Formula, Symmetry, Functional, Unit cell volume (5 atoms) [Å³]
triclinic Cr4In, P-1, r2SCAN, 65.19